DFT results

Cu$_2$GeSSe$_2$ (Cmc2$_1$, no. 36); DFT (r2SCAN); conventional cell volume (24 atoms): 489.6 Å³
Al$_7$Co$_5$ (Amm2, no. 38); DFT (PBEsol); conventional cell volume: 299.8 Å³; number of formula units Z: 2; volume per atom: 12.49 Å³
GaAlO3 (R3m); RPBE; conventional cell volume (hexagonal axes, 15 atoms): 151.3 Å³
CuRuMg$_2$ (P4/mmm, no. 123); hybrid DFT (HSE06); conventional cell volume: 59.69 Å³; number of formula units Z: 1
GaBNSb (P3m1, no. 156); PET-OMAD-S (machine-learned potential); conventional cell volume (Z = 1): 59.47 Å³
PtNdSi (I4$_1$md, no. 109); DFT (PBE); conventional cell volume: 258.4 Å³; number of formula units Z: 4
ordered Cd$_{0.5}$Zn$_{0.5}$Te (Pmn2$_1$, no. 31); DFT (r2SCAN); conventional cell volume: 254.1 Å³; number of atoms in the cell: 8
Bi$_2$Mg$_2$Cd (P$\bar{3}$m1, no. 164); DFT (PBEsol); conventional cell volume (Z = 1): 140.9 Å³; volume per atom: 28.19 Å³